Computed values

Compound; Space group; Functional; Interband contribution to ε2 at 3 eV; Interband contribution to ε2 at 5 eV
hexagonal Al3Rh2NiHf3; No. 189; r²SCAN; 17; 10